Calculated properties

Calculations on conduction-band electrons in orthorhombic Ag3PSe4 (space group Pmn2_1, no. 31) with r2SCAN + spin-orbit coupling (remark: The undoped crystal's own electrons and holes change the coefficient by 10 μV/K or more up to 10¹⁸ per cm³ at 900 K, and the second set's often at heavier doping and lower temperature too. Those values hang on the gap, and on giving electrons and holes the same relaxation time. r2SCAN usually makes a gap too narrow. HSE06 gives these bands a gap of 1.40 eV) yield a highest power factor normalised by the relaxation time at 300 K with a Seebeck coefficient of magnitude no less than 100 microvolts per K of 1.7 ×10¹⁰ W/(m K² s), a highest power factor normalised by the relaxation time at 600 K with a Seebeck coefficient of magnitude no less than 100 microvolts per K of 4.8 ×10¹⁰ W/(m K² s) and a highest power factor normalised by the relaxation time at 900 K with a Seebeck coefficient of magnitude no less than 100 microvolts per K of 18 ×10¹⁰ W/(m K² s).